Calculated properties

AuScO2 in R-3m, 300 K; DFT-r2SCAN; intragranular κ_lat along the a axis (grain size 100 nm): 10 W/(m K); single-grain lattice thermal conductivity κ_l (b axis, 100 nm grain): 10 W/(m K); κ_L ∥ c (within one 100 nm grain): 12 W/(m K)
FeAu3O6 in C2/m, 600 K; r2SCAN+U; intragranular κ_lat along the a axis (grain size 100 nm): 5.6 W/(m K); single-grain lattice thermal conductivity κ_l (b axis, 100 nm grain): 6.8 W/(m K); κ_L ∥ c (within one 100 nm grain): 4.8 W/(m K)
Ag3FeV2O8 in C2/c, 300 K; r2SCAN+U; intragranular κ_lat along the a axis (grain size 100 nm): 1.1 W/(m K); single-grain lattice thermal conductivity κ_l (b axis, 100 nm grain): 0.93 W/(m K); κ_L ∥ c (within one 100 nm grain): 0.75 W/(m K)
KNpN2 in C2/m, 600 K; DFT-r2SCAN; intragranular κ_lat along the a axis (grain size 100 nm): 5.4 W/(m K); single-grain lattice thermal conductivity κ_l (b axis, 100 nm grain): 3.6 W/(m K); κ_L ∥ c (within one 100 nm grain): 1.7 W/(m K)
LaAlTeO6 in P-31c, 600 K; DFT-r2SCAN; intragranular κ_lat along the a axis (grain size 100 nm): 3.6 W/(m K); single-grain lattice thermal conductivity κ_l (b axis, 100 nm grain): 3.6 W/(m K); κ_L ∥ c (within one 100 nm grain): 2.6 W/(m K)
Mg4SnGe in R-3m, 300 K; DFT-r2SCAN; intragranular κ_lat along the a axis (grain size 100 nm): 4.3 W/(m K); single-grain lattice thermal conductivity κ_l (b axis, 100 nm grain): 4.3 W/(m K); κ_L ∥ c (within one 100 nm grain): 3.5 W/(m K)
Ruddlesden-Popper SrLa2Al2O7, 600 K; DFT-r2SCAN; intragranular κ_lat along the a axis (grain size 100 nm): 4.1 W/(m K); single-grain lattice thermal conductivity κ_l (b axis, 100 nm grain): 4.1 W/(m K); κ_L ∥ c (within one 100 nm grain): 3.0 W/(m K)
MgZnMn2O6 in R3, 300 K; r2SCAN+U; intragranular κ_lat along the a axis (grain size 100 nm): 6.8 W/(m K); single-grain lattice thermal conductivity κ_l (b axis, 100 nm grain): 6.8 W/(m K); κ_L ∥ c (within one 100 nm grain): 4.4 W/(m K)